We ran PET-OMat-S (machine-learned potential) on zinc-blende AlP (space group F-43m, No. 216) and found that its conventional cell volume is 167.1 Å³, its number of formula units Z is 4 and its volume per atom is 20.89 Å³. We ran CHGNet 0.3.0 (machine-learned potential) on Ti6O (space group P-31m, No. 162) and found that its volume of the conventional unit cell (7 atoms) is 108.7 Å³. When ScRhAu2 (space group I4/mmm) is calculated with r2SCAN, the cell volume V (Z = 2) is 133.1 Å³. We ran r2SCAN+U on Sr2CoO4 (space group P1) and found that its unit cell volume (Z = 4) is 366.8 Å³. We ran r2SCAN+rVV10 on Ni6Zn2B (space group Fm-3m, No. 225) and found that its conventional cell volume (36 atoms) is 379.8 Å³ and its volume per atom is 10.55 Å³. We ran PBEsol on Hf2As (space group I4/mmm) and found that its cell volume V (12 atoms) is 224.7 Å³. When SrHN (space group Cmcm, No. 63) is calculated with HSE06, the volume of the conventional unit cell (Z = 4) is 180.5 Å³ and the volume per atom is 15.04 Å³. We ran r2SCAN on ReAl (space group P4/nmm, No. 129) and found that its cell volume (Z = 2) is 56.44 Å³.